tetragonal Cd2 S1 Se3 Zn2 (#113) by SevenNet-0+D3(BJ) (machine-learned potential) -> VRH shear modulus G 15.12 GPa, Hill-averaged Young's modulus 41.79 GPa, elastic stiffness c11 69.49 GPa, elastic stiffness c12 53.24 GPa, elastic stiffness c13 53.01 GPa, elastic stiffness c33 75.86 GPa
RbBeP (P63/mmc) by MACE-MPA-0 (machine-learned potential) -> VRH shear modulus G 30.63 GPa, Hill-averaged Young's modulus 74.72 GPa, elastic stiffness c11 120.7 GPa, elastic stiffness c12 21.20 GPa, elastic stiffness c13 9.06 GPa, elastic stiffness c33 87.40 GPa